Within DFT-PBEsol, Sr4MgTi3O10 [#139] (remark: another spin order may be lower) is found to have a total spin moment of 0.77 μB per formula unit.

CaMn2Al2 [#71] was studied in DFT-r2SCAN, where its total spin moment equals 0.00 μB per formula unit.